According to DFT-r2SCAN, ScTiN₂ (Fd-3m, #227) has a conventional cell volume of 658.6 Å³ and a number of atoms in the cell of 64.

At the DFT-PBE level, AuNiSn₂ (P-31m, #162) shows a conventional cell volume of 251.2 Å³, a number of formula units Z of 3 and a volume per atom of 20.94 Å³.

At the DFT-r2SCAN level, Ce₂Y₁₅Ta₅Tc₂O₄₂ (P1, #1) shows a conventional cell volume of 874.5 Å³, a number of formula units Z of 1 and a volume per atom of 13.25 Å³.

According to DFT-PBEsol, β-Lu₂Si₂O₇ has a conventional cell volume of 276.4 Å³ and a number of formula units Z of 2.

At the DFT (LDA) level, Sn2PbSi5 (P-42m) shows a conventional cell volume (Z = 1) of 203.1 Å³ and a volume per atom of 25.39 Å³.

At the DFT-r2SCAN level, Ti₈Cr₄InSn₃ (P-43m, #215) shows a conventional cell volume of 277.6 Å³ and a number of atoms in the cell of 16.

According to DFT-r2SCAN, Sc3Ni4Sn3 (P3m1) has a conventional cell volume of 174.5 Å³ and a number of formula units Z of 1.

According to r2SCAN+rVV10, Y5SnS4 (I4/m) has a conventional cell volume (Z = 2) of 455.6 Å³.

At the DFT-r2SCAN level, Zr₂BeC₂ (P6₃/mmc, #194) shows a conventional cell volume of 115.3 Å³, a number of atoms in the cell of 10 and a volume per atom of 11.53 Å³.

At the DFT-PBE level, Sc₂ZrAs₂S₂ (Pmmm, #47) shows a conventional cell volume of 150.2 Å³ and a number of atoms in the cell of 7.

At the MACE-MPA-0 (machine-learned potential) level, AgCu₂Al (F-43m, #216) shows a conventional cell volume of 226.1 Å³ and a number of atoms in the cell of 16.

At the DFT-r2SCAN level, 15R-SiC (R3m) shows a conventional cell volume (hexagonal axes, 30 atoms) of 309.7 Å³.

According to MACE-MPA-0 (machine-learned potential), BaPbRuSnO₆ (I-4, #82) has a conventional cell volume of 275.8 Å³ and a number of formula units Z of 2.

According to PET-OMat-S (machine-learned potential), GeFCl (P4/nmm, #129) has a conventional cell volume (6 atoms) of 109.9 Å³ and a volume per atom of 18.32 Å³.

At the DFT-r2SCAN level, CaNi₄C (Cmcm, #63) shows a conventional cell volume of 366.0 Å³ and a number of formula units Z of 4.

According to PET-OMat-S (machine-learned potential), ceria (CeO₂) (Fm-3m, #225) has a conventional cell volume (Z = 4) of 163.1 Å³.

At the optB86b-vdW level, TiAgZnGa (P4mm, #99) shows a conventional cell volume of 62.55 Å³, a number of atoms in the cell of 4 and a volume per atom of 15.64 Å³.

At the HISS level, Ba₅La (P4/mmm, #123) (remark: doubtful: it relaxed to a cell whose proportions differ from the given one's by over 8%) shows a conventional cell volume of 376.5 Å³ and a number of atoms in the cell of 6.

At the DFT-PBEsol level, Zr2InC (R-3m) shows a conventional cell volume (hexagonal axes) of 214.3 Å³ and a number of formula units Z of 3.

According to DFT-PBE, Si₇Ge (P-43m, #215) has a conventional cell volume of 167.1 Å³ and a number of formula units Z of 1.

At the DFT-r2SCAN level, Mg3VO4 (Cmmm) shows a conventional cell volume (64 atoms) of 604.2 Å³.

According to MACE-MPA-0 (machine-learned potential), trirutile NiTa₂O₆ has a conventional cell volume of 210.5 Å³ and a number of formula units Z of 2.

At the DFT-PBEsol level, MnWP₂ (P6₃/mmc, #194) shows a conventional cell volume (8 atoms) of 105.3 Å³.

According to DFT-r2SCAN, BaTi₂As₂O (P4/mmm, #123) has a conventional cell volume of 121.1 Å³, a number of atoms in the cell of 6 and a volume per atom of 20.18 Å³.